Computed values

Formula; Symmetry; Theory; Remark; Result
cubic Ba4Sb6O19; I23; r2SCAN with HSE06 band edges; -; "p-type Fermi-level pinning energy relative to the valence band maximum 1.02 eV; n-type doping limit below the CBM -1.24 eV"
cubic Ba2YTaO6 (barium yttrium tantalate); Fm-3m; r2SCAN with HSE06 band edges; The perfect crystal gains by a distortion that a defect or a carrier set off in another calculation, so it is probably unstable at 0 K, and these numbers are for the undistorted form; "p-type Fermi-level pinning energy relative to the valence band maximum 1.11 eV; n-type doping limit below the CBM 0.07 eV"
delafossite YCuO2; R-3m; r2SCAN with HSE06 band edges; only lower bounds; p-type Fermi-level pinning energy relative to the valence band maximum 0.00 eV
monoclinic Ca2Zr3O8; C2/m; r2SCAN with HSE06 band edges; only lower bounds; "p-type Fermi-level pinning energy relative to the valence band maximum 1.81 eV; n-type doping limit below the CBM 0.07 eV"
monoclinic BaZnGaF7; P21/c; r2SCAN with HSE06 band edges; only lower bounds; "p-type Fermi-level pinning energy relative to the valence band maximum 0.74 eV; n-type doping limit below the CBM 1.48 eV"